DFT results

| Crystal | Space group | System | Theory | Phonon frequency below which 50% of the heat is carried [cm⁻¹] | Phonon frequency below which 90% of the heat is carried [cm⁻¹] |
|---|---|---|---|---|---|
| Sr3Al2WO9 | P-3m1 | at 300 K | r2SCAN meta-GGA | 91 | 335 |
| Mg<sub>3</sub>MoN<sub>3</sub> | Cmcm, orthorhombic | temperature: 300 K | r2SCAN meta-GGA | 72 | 207 |